crystal & space group & method & result \\
\hline
SrNpAs2 & R-3m & r2SCAN+rVV10 & unit cell volume (hexagonal axes, Z = 3) 333.5 Å³ \\
tetragonal ZrSn2GeO8 & I-4 & GGA-PBE & unit cell volume 271.1 Å³; number of atoms in the cell 24 \\